DFT results

## Sr2CaF6 (space group Immm)
an estimate of Eu²⁺'s light (r2SCAN+U ΔSCF and a learned potential's force constants) results
estimated Stokes shift of Eu²⁺: 0.14 eV
estimated width of Eu²⁺'s emission band at 300 K: 151 meV